Computed values

LaCoSiP (P4/nmm) was studied in DFT-r2SCAN, where its volume of the unit cell equals 151.8 Å³ and its number of atoms in the cell equals 8.